r²SCAN+U+rVV10 predicts that RbBe2MnCl8 (No. 2) has a total spin moment of 4.00 μB per formula unit. LDA+U gives Ba3SrFe2Se9 (No. 156) (remark: not the ground state) a total spin moment of 0.00 μB per formula unit. r²SCAN+U+rVV10 gives CoGa2I8 (No. 12) a total spin moment of 0.00 μB per formula unit. DFT-r2SCAN gives Ti4NiBe3 (No. 229) a total spin moment of 2.19 μB per formula unit. DFT (LDA) gives BaFe2HfO6 (P4/mmm) (remark: another spin order may be lower) a total spin moment of 4.09 μB per formula unit. DFT-r2SCAN gives Sc3CrN4 (No. 13) a total spin moment of 0.00 μB per formula unit. DFT-PBEsol predicts that MnPd2Ga (No. 225) (remark: another spin order may be lower) has a total spin moment of 4.02 μB per formula unit. DFT-r2SCAN gives KLi2GdAs2 (No. 164) a total spin moment of 0.00 μB per formula unit. DFT-r2SCAN gives MgNi26Pd2In8Ga3N8 (No. 6) a total spin moment of 0.00 μB per formula unit. r²SCAN+U+rVV10 predicts that cubic Cs2AgFeCl6 has a total spin moment of 0.00 μB per formula unit. DFT (LDA) predicts that MnAs2O6 (No. 162) (remark: other calculations of this phase find no net moment) has a total spin moment of 5.00 μB per formula unit. DFT-r2SCAN predicts that MnFeRh4Al2 (P4/mmm) has a total spin moment of 9.0 μB per formula unit. r²SCAN+rVV10 gives Mg2ZnTe3 (No. 36) a total spin moment of 0.00 μB per formula unit. HSE03 gives CoNi2 (No. 63) a total spin moment of 3.48 μB per formula unit. rVV10 predicts that Pb2TiRuO6 (No. 123) (remark: another spin order may be lower) has a total spin moment of 0.98 μB per formula unit. DFT-r2SCAN predicts that La3ZnO6 (No. 36) has a total spin moment of 1.0 μB per formula unit.